Computed values

| Formula | Symmetry | System | Method | Median free path ℓ of the phonons that carry heat [nm] | κ-weighted median phonon speed [km/s] | Thermal-conductivity-weighted median phonon lifetime [ps] |
|---|---|---|---|---|---|---|
| Ba₂Mg₂As₂O | C2/m, No. 12 | T = 300 K | r2SCAN | 28 | 2.4 | 10 |
| YTiO₃F | C2/m, No. 12 | T = 300 K | r2SCAN | 23 | 2.8 | 6.1 |
| Sr₂Hf₃O₈ | C2/m, No. 12 | T = 300 K | r2SCAN | 73 | 2.6 | 25 |
| AgAlSnSe₄ | I4̄, No. 82 | T = 300 K | r2SCAN+rVV10 | 60 | 1.6 | 31 |
| SrGe₂P₂ | R3̄m, No. 166 | T = 300 K | r2SCAN+rVV10 | 27 | 2.3 | 11 |
| Sr3BiAlO6 | P21/c | at 600 K | r2SCAN | 10 | 2.5 | 5.4 |
| ZnGeF6 | R-3 | at 300 K | r2SCAN | 19 | 3.0 | 6.8 |
| Mg2Cd3TeS4 | I-4m2 | at 300 K | r2SCAN+rVV10 | 22 | 1.9 | 15 |